DFT results

| crystal | space group | method | absorption of a small sphere in water (400 to 700 nm) [μm²/μm³] | absorption of a small sphere in water (700 to 1350 nm) [μm²/μm³] |
|---|---|---|---|---|
| tetragonal As4 S1 Sn5 | I4/mmm, no. 139 | r2SCAN meta-GGA | 8.8 | 4.6 |
| YPdPt4 | P-6m2 | r2SCAN meta-GGA | 15 | 4.0 |
| hexagonal Ge1 N3 Y4 | P63/mmc, no. 194 | r2SCAN meta-GGA | 26 | 9.1 |
| NdAgAs2 | Pnma | r2SCAN meta-GGA | 11 | 3.5 |
| cubic Ca1 La1 Pd1 Pt1 | F-43m, no. 216 | r2SCAN meta-GGA | 21 | 8.0 |
| orthorhombic P1 Sc1 Ti2 | Cmcm, no. 63 | r2SCAN meta-GGA | 16 | 5.3 |
| tetragonal Al2 Co1 Mn1 | P4/mmm, no. 123 | r2SCAN meta-GGA | 15 | 5.8 |
| orthorhombic Ba1 Ca2 Zn2 | Cmmm, no. 65 | r2SCAN meta-GGA | 48 | 6.7 |
| orthorhombic Ga1 Ta5 | Cmmm, no. 65 | r2SCAN meta-GGA | 13 | 4.8 |
| orthorhombic Au4 Cu8 Ga1 | Pmm2, no. 25 | r2SCAN meta-GGA | 23 | 2.1 |
| LaScPd4 | Cmcm | r2SCAN meta-GGA | 12 | 5.2 |
| In4SnTe3 | I4/mcm | r2SCAN+rVV10 | 8.5 | 1.9 |